Formula & Symmetry & Method & Result & lab value \\
\hline
BiPtO$_{3}$ & P2$_{1}$/m, no. 11 & r2SCAN shifted to the HSE06 gap & refractive index at long wavelengths 2.88; electronic permittivity 8.32; refractive index at 589 nm 3.21; birefringence at long wavelengths 0.024; birefringence at 589 nm 0.072; onset of direct absorption at 1 per μm 2.32 eV & - \\
BiF$_{3}$ & Cmcm, no. 63 & r2SCAN shifted to the HSE06 gap+SOC & refractive index at long wavelengths 1.88; electronic permittivity 3.52; refractive index at 589 nm 1.92; birefringence at long wavelengths 0.045; birefringence at 589 nm 0.045; Abbe number 33 & BiF3 (cubic, Fm-3m): refractive index = 1.74 (at 589 nm) \\
Na$_{3}$RuO$_{5}$ & P3$_{1}$21, no. 152 & r2SCAN shifted to the HSE06 gap & refractive index at long wavelengths 2.20; electronic permittivity 4.82; refractive index at 589 nm 3.51; birefringence at long wavelengths 0.099; birefringence at 589 nm 1.489; onset of direct absorption at 1 per μm 2.09 eV & - \\
CoAl$_{2}$S$_{4}$ & Fd$\bar{3}$m, no. 227 & r2SCAN shifted to the HSE06 gap & refractive index at long wavelengths 2.46; electronic permittivity 6.03; refractive index at 589 nm 2.60; onset of direct absorption at 1 per μm 2.89 eV; calculated onset above band gap 0.52 eV; onset of direct absorption at 10 per μm 3.11 eV & - \\
CsRbPtSe$_{2}$ & Imm2, no. 44 & r2SCAN+rVV10 shifted to the HSE06 gap & refractive index at long wavelengths 2.37; electronic permittivity 5.61; refractive index at 589 nm 2.56; birefringence at long wavelengths 0.598; birefringence at 589 nm 0.810; onset of direct absorption at 1 per μm 2.72 eV & - \\
PbYCuSe$_{2}$S & Cmcm, no. 63 & r2SCAN shifted to the HSE06 gap & refractive index at long wavelengths 2.99; electronic permittivity 8.92; refractive index at 589 nm 3.35; birefringence at long wavelengths 0.089; birefringence at 589 nm 0.120; onset of direct absorption at 1 per μm 2.53 eV & - \\
Rb$_{2}$MnU$_{3}$O$_{11}$ & R$\bar{3}$c, no. 167 & r2SCAN+U shifted to the HSE06 gap & refractive index at long wavelengths 2.14; electronic permittivity 4.56; refractive index at 589 nm 2.24; birefringence at long wavelengths 0.027; birefringence at 589 nm 0.028; Abbe number 13 & - \\
UNF & P4/nmm, no. 129 & r2SCAN shifted to the HSE06 gap & refractive index at long wavelengths 2.48; electronic permittivity 6.16; refractive index at 589 nm 2.91; birefringence at long wavelengths 0.136; birefringence at 589 nm 0.321; onset of direct absorption at 1 per μm 2.44 eV & - \\
BaLaCuTe$_{2}$S & Cmcm, no. 63 & r2SCAN+rVV10 shifted to the HSE06 gap & refractive index at long wavelengths 2.73; electronic permittivity 7.48; refractive index at 589 nm 3.12; birefringence at long wavelengths 0.020; birefringence at 589 nm 0.157; onset of direct absorption at 1 per μm 2.06 eV & - \\
KAgAlF$_{6}$ & C2, no. 5 & r2SCAN shifted to the HSE06 gap & refractive index at long wavelengths 1.47; electronic permittivity 2.17; refractive index at 589 nm 1.51; birefringence at long wavelengths 0.173; birefringence at 589 nm 0.216; onset of direct absorption at 1 per μm 2.66 eV & - \\
AgSbF$_{6}$ & Ia$\bar{3}$, no. 206 & r2SCAN shifted to the HSE06 gap & refractive index at long wavelengths 1.54; electronic permittivity 2.36; refractive index at 589 nm 1.55; Abbe number 44; onset of direct absorption at 1 per μm 4.21 eV; calculated onset above band gap 0.48 eV & - \\
SrFePoO$_{6}$ & C2, no. 5 & r2SCAN+U shifted to the HSE06 gap & refractive index at long wavelengths 2.21; electronic permittivity 4.88; refractive index at 589 nm 2.52; birefringence at long wavelengths 0.364; birefringence at 589 nm 0.600; onset of direct absorption at 1 per μm 1.98 eV & - \\